r2SCAN+rVV10 run on Ag2 In2 S3 Te1 in C2, #5 finished: phonon entropy Sph(50 K) = 69.6 J/(mol K), phonon entropy Sph(100 K) = 144.0 J/(mol K), phonon entropy Sph(200 K) = 252.0 J/(mol K), phonon entropy Sph(298 K) = 324.8 J/(mol K), phonon entropy Sph(600 K) = 459.2 J/(mol K), phonon entropy Sph(1000 K) = 560.0 J/(mol K)
r2SCAN+rVV10 run on bromine nitrate (NO3Br) in P212121, #19 finished: phonon entropy Sph(50 K) = 19.5 J/(mol K), phonon entropy Sph(100 K) = 46.5 J/(mol K), phonon entropy Sph(200 K) = 87.5 J/(mol K), phonon entropy Sph(298 K) = 118.0 J/(mol K), phonon entropy Sph(600 K) = 184.0 J/(mol K), phonon entropy Sph(1000 K) = 241.0 J/(mol K)
r2SCAN+U run on Gd1 O5 Ti2 in Pbam, #55 finished: phonon entropy Sph(50 K) = 8.8 J/(mol K), phonon entropy Sph(100 K) = 35.2 J/(mol K), phonon entropy Sph(200 K) = 97.6 J/(mol K), phonon entropy Sph(298 K) = 152.0 J/(mol K), phonon entropy Sph(600 K) = 272.0 J/(mol K), phonon entropy Sph(1000 K) = 368.8 J/(mol K)
r²SCAN run on cesium lead fluoride (CsPbF3) in R3c, #161 finished: phonon entropy Sph(50 K) = 47.0 J/(mol K), phonon entropy Sph(100 K) = 101.0 J/(mol K), phonon entropy Sph(200 K) = 173.0 J/(mol K), phonon entropy Sph(298 K) = 219.5 J/(mol K), phonon entropy Sph(600 K) = 304.5 J/(mol K), phonon entropy Sph(1000 K) = 368.0 J/(mol K)
r²SCAN run on O8 Sn1 W2 in P2/c, #13 finished: phonon entropy Sph(50 K) = 14 J/(mol K), phonon entropy Sph(100 K) = 50 J/(mol K), phonon entropy Sph(200 K) = 129 J/(mol K), phonon entropy Sph(298 K) = 198 J/(mol K), phonon entropy Sph(600 K) = 355 J/(mol K), phonon entropy Sph(1000 K) = 486 J/(mol K)
r²SCAN run on La1 Ru1 Si2 in P21/m, #11 finished: phonon entropy Sph(50 K) = 8.4 J/(mol K), phonon entropy Sph(100 K) = 32.0 J/(mol K), phonon entropy Sph(200 K) = 78.0 J/(mol K), phonon entropy Sph(298 K) = 112.0 J/(mol K), phonon entropy Sph(600 K) = 178.0 J/(mol K), phonon entropy Sph(1000 K) = 228.0 J/(mol K)
r²SCAN run on CsPr(SO4)2 in Pnna finished: phonon entropy Sph(50 K) = 35 J/(mol K), phonon entropy Sph(100 K) = 91 J/(mol K), phonon entropy Sph(200 K) = 185 J/(mol K), phonon entropy Sph(298 K) = 257 J/(mol K), phonon entropy Sph(600 K) = 419 J/(mol K), phonon entropy Sph(1000 K) = 558 J/(mol K)
r²SCAN run on terbium metaborate (TbB3O6) in Pbcn, #60 finished: phonon entropy Sph(50 K) = 7 J/(mol K), phonon entropy Sph(100 K) = 30 J/(mol K), phonon entropy Sph(200 K) = 83 J/(mol K), phonon entropy Sph(298 K) = 131 J/(mol K), phonon entropy Sph(600 K) = 252 J/(mol K), phonon entropy Sph(1000 K) = 363 J/(mol K)
r2SCAN+rVV10 run on Rb1 S2 Tb1 in R-3m, #166 finished: phonon entropy Sph(50 K) = 18.4 J/(mol K), phonon entropy Sph(100 K) = 52.4 J/(mol K), phonon entropy Sph(200 K) = 106.4 J/(mol K), phonon entropy Sph(298 K) = 143.2 J/(mol K), phonon entropy Sph(600 K) = 210.8 J/(mol K), phonon entropy Sph(1000 K) = 261.2 J/(mol K)
r²SCAN run on Ba2 O6 Ru1 Sc1 in Fm-3m, #225 finished: phonon entropy Sph(50 K) = 14 J/(mol K), phonon entropy Sph(100 K) = 55 J/(mol K), phonon entropy Sph(200 K) = 145 J/(mol K), phonon entropy Sph(298 K) = 219 J/(mol K), phonon entropy Sph(600 K) = 374 J/(mol K), phonon entropy Sph(1000 K) = 497 J/(mol K)
r2SCAN+U run on K1 O3 U1 in Pm-3m, #221 finished: phonon entropy Sph(50 K) = 11.5 J/(mol K), phonon entropy Sph(100 K) = 42.0 J/(mol K), phonon entropy Sph(200 K) = 97.5 J/(mol K), phonon entropy Sph(298 K) = 138.5 J/(mol K), phonon entropy Sph(600 K) = 219.0 J/(mol K), phonon entropy Sph(1000 K) = 281.0 J/(mol K)
r2SCAN+rVV10 run on Cu2 Hg1 S2 Sn1 Te2 in Fmm2, #42 finished: phonon entropy Sph(50 K) = 64.0 J/(mol K), phonon entropy Sph(100 K) = 141.6 J/(mol K), phonon entropy Sph(200 K) = 254.4 J/(mol K), phonon entropy Sph(298 K) = 328.0 J/(mol K), phonon entropy Sph(600 K) = 464.0 J/(mol K), phonon entropy Sph(1000 K) = 564.8 J/(mol K)
r²SCAN run on Ca1 O6 Pd1 Se1 in P312, #149 finished: phonon entropy Sph(50 K) = 7.2 J/(mol K), phonon entropy Sph(100 K) = 29.7 J/(mol K), phonon entropy Sph(200 K) = 88.2 J/(mol K), phonon entropy Sph(298 K) = 144.0 J/(mol K), phonon entropy Sph(600 K) = 273.6 J/(mol K), phonon entropy Sph(1000 K) = 381.6 J/(mol K)
r²SCAN run on Ba1 Mn1 O2 Se1 in Cmcm, #63 finished: phonon entropy Sph(50 K) = 18.0 J/(mol K), phonon entropy Sph(100 K) = 49.5 J/(mol K), phonon entropy Sph(200 K) = 101.5 J/(mol K), phonon entropy Sph(298 K) = 140.5 J/(mol K), phonon entropy Sph(600 K) = 219.0 J/(mol K), phonon entropy Sph(1000 K) = 281.0 J/(mol K)
r²SCAN run on LiGeBO4 in I-4 finished: phonon entropy Sph(50 K) = 3.5 J/(mol K), phonon entropy Sph(100 K) = 16.1 J/(mol K), phonon entropy Sph(200 K) = 51.8 J/(mol K), phonon entropy Sph(298 K) = 88.2 J/(mol K), phonon entropy Sph(600 K) = 178.5 J/(mol K), phonon entropy Sph(1000 K) = 259.0 J/(mol K)
r²SCAN run on Mg1 Si1 Sr1 in Pnma, #62 finished: phonon entropy Sph(50 K) = 8.4 J/(mol K), phonon entropy Sph(100 K) = 30.0 J/(mol K), phonon entropy Sph(200 K) = 68.7 J/(mol K), phonon entropy Sph(298 K) = 95.7 J/(mol K), phonon entropy Sph(600 K) = 146.1 J/(mol K), phonon entropy Sph(1000 K) = 183.9 J/(mol K)
r2SCAN+rVV10 run on ZrTiS4 in P2/m finished: phonon entropy Sph(50 K) = 15.0 J/(mol K), phonon entropy Sph(100 K) = 48.0 J/(mol K), phonon entropy Sph(200 K) = 114.6 J/(mol K), phonon entropy Sph(298 K) = 165.6 J/(mol K), phonon entropy Sph(600 K) = 264.0 J/(mol K), phonon entropy Sph(1000 K) = 339.6 J/(mol K)
r2SCAN+U run on Mn1 O6 Sr2 W1 in P21/c, #14 finished: phonon entropy Sph(50 K) = 19 J/(mol K), phonon entropy Sph(100 K) = 67 J/(mol K), phonon entropy Sph(200 K) = 161 J/(mol K), phonon entropy Sph(298 K) = 235 J/(mol K), phonon entropy Sph(600 K) = 389 J/(mol K), phonon entropy Sph(1000 K) = 512 J/(mol K)
r²SCAN run on sulvanite copper niobium sulfide (Cu3NbS4) finished: phonon entropy Sph(50 K) = 26.4 J/(mol K), phonon entropy Sph(100 K) = 79.2 J/(mol K), phonon entropy Sph(200 K) = 172.8 J/(mol K), phonon entropy Sph(298 K) = 241.6 J/(mol K), phonon entropy Sph(600 K) = 372.8 J/(mol K), phonon entropy Sph(1000 K) = 472.8 J/(mol K)
r²SCAN run on potassium hexafluorotitanate (K2TiF6) in P-3m1, #164 finished: phonon entropy Sph(50 K) = 27.9 J/(mol K), phonon entropy Sph(100 K) = 87.3 J/(mol K), phonon entropy Sph(200 K) = 185.4 J/(mol K), phonon entropy Sph(298 K) = 257.4 J/(mol K), phonon entropy Sph(600 K) = 400.5 J/(mol K), phonon entropy Sph(1000 K) = 512.1 J/(mol K)
r²SCAN run on Fe6 Ta7 in R-3m, #166 finished: phonon entropy Sph(50 K) = 35 J/(mol K), phonon entropy Sph(100 K) = 130 J/(mol K), phonon entropy Sph(200 K) = 299 J/(mol K), phonon entropy Sph(298 K) = 416 J/(mol K), phonon entropy Sph(600 K) = 636 J/(mol K), phonon entropy Sph(1000 K) = 800 J/(mol K)
r²SCAN run on NaAlH4 in I41/a finished: phonon entropy Sph(50 K) = 6.0 J/(mol K), phonon entropy Sph(100 K) = 24.0 J/(mol K), phonon entropy Sph(200 K) = 57.0 J/(mol K), phonon entropy Sph(298 K) = 84.0 J/(mol K), phonon entropy Sph(600 K) = 149.4 J/(mol K), phonon entropy Sph(1000 K) = 211.8 J/(mol K); vs measured: standard entropy = 124 J/(mol K) (298.15 K)
r2SCAN+U run on Ni1 O5 Ti2 in C2/c, #15 finished: phonon entropy Sph(50 K) = 4.0 J/(mol K), phonon entropy Sph(100 K) = 23.2 J/(mol K), phonon entropy Sph(200 K) = 79.2 J/(mol K), phonon entropy Sph(298 K) = 131.2 J/(mol K), phonon entropy Sph(600 K) = 249.6 J/(mol K), phonon entropy Sph(1000 K) = 346.4 J/(mol K)
r²SCAN run on Tm2CdS4 thiospinel finished: phonon entropy Sph(50 K) = 30.8 J/(mol K), phonon entropy Sph(100 K) = 82.6 J/(mol K), phonon entropy Sph(200 K) = 171.5 J/(mol K), phonon entropy Sph(298 K) = 233.8 J/(mol K), phonon entropy Sph(600 K) = 350.7 J/(mol K), phonon entropy Sph(1000 K) = 438.9 J/(mol K)
r2SCAN+U run on Co1 Cu1 O3 in R-3, #148 finished: phonon entropy Sph(50 K) = 1.5 J/(mol K), phonon entropy Sph(100 K) = 10.0 J/(mol K), phonon entropy Sph(200 K) = 39.0 J/(mol K), phonon entropy Sph(298 K) = 69.5 J/(mol K), phonon entropy Sph(600 K) = 141.5 J/(mol K), phonon entropy Sph(1000 K) = 201.5 J/(mol K)
r²SCAN run on Al3 Ga1 N4 in Cm, #8 finished: phonon entropy Sph(50 K) = 1.6 J/(mol K), phonon entropy Sph(100 K) = 12.8 J/(mol K), phonon entropy Sph(200 K) = 49.6 J/(mol K), phonon entropy Sph(298 K) = 91.2 J/(mol K), phonon entropy Sph(600 K) = 197.6 J/(mol K), phonon entropy Sph(1000 K) = 291.2 J/(mol K)
r²SCAN run on Ca1 Ge1 O6 W1 in P-31c, #163 finished: phonon entropy Sph(50 K) = 13.5 J/(mol K), phonon entropy Sph(100 K) = 43.2 J/(mol K), phonon entropy Sph(200 K) = 108.0 J/(mol K), phonon entropy Sph(298 K) = 166.5 J/(mol K), phonon entropy Sph(600 K) = 297.9 J/(mol K), phonon entropy Sph(1000 K) = 406.8 J/(mol K)
r2SCAN+rVV10 run on vanadium pentoxide (V2O5) in Pnma, #62 finished: phonon entropy Sph(50 K) = 9.1 J/(mol K), phonon entropy Sph(100 K) = 32.2 J/(mol K), phonon entropy Sph(200 K) = 83.3 J/(mol K), phonon entropy Sph(298 K) = 126.7 J/(mol K), phonon entropy Sph(600 K) = 225.4 J/(mol K), phonon entropy Sph(1000 K) = 308.7 J/(mol K); vs measured: V2O5 (Pmmn): standard entropy = 131 J/(mol K) (298 K)
r²SCAN run on Dy1 O6 Rh1 Sr3 in R-3c, #167 finished: phonon entropy Sph(50 K) = 16 J/(mol K), phonon entropy Sph(100 K) = 67 J/(mol K), phonon entropy Sph(200 K) = 170 J/(mol K), phonon entropy Sph(298 K) = 255 J/(mol K), phonon entropy Sph(600 K) = 428 J/(mol K), phonon entropy Sph(1000 K) = 564 J/(mol K)
r2SCAN+rVV10 run on Na3 Sc1 Se6 Y2 in C2/m, #12 finished: phonon entropy Sph(50 K) = 43 J/(mol K), phonon entropy Sph(100 K) = 149 J/(mol K), phonon entropy Sph(200 K) = 319 J/(mol K), phonon entropy Sph(298 K) = 431 J/(mol K), phonon entropy Sph(600 K) = 635 J/(mol K), phonon entropy Sph(1000 K) = 787 J/(mol K)
r2SCAN+rVV10 run on lead selenide (PbSe) in Cm, #8 finished: phonon entropy Sph(50 K) = 23.8 J/(mol K), phonon entropy Sph(100 K) = 49.4 J/(mol K), phonon entropy Sph(200 K) = 81.0 J/(mol K), phonon entropy Sph(298 K) = 100.2 J/(mol K), phonon entropy Sph(600 K) = 134.8 J/(mol K), phonon entropy Sph(1000 K) = 160.2 J/(mol K); vs measured: PbSe (NaCl type, Fm-3m): standard entropy = 24.5 cal/(mol K) (298 K)
r²SCAN run on Be2SnSiAs4 in I-4 finished: phonon entropy Sph(50 K) = 18.4 J/(mol K), phonon entropy Sph(100 K) = 61.6 J/(mol K), phonon entropy Sph(200 K) = 142.4 J/(mol K), phonon entropy Sph(298 K) = 204.8 J/(mol K), phonon entropy Sph(600 K) = 332.0 J/(mol K), phonon entropy Sph(1000 K) = 431.2 J/(mol K)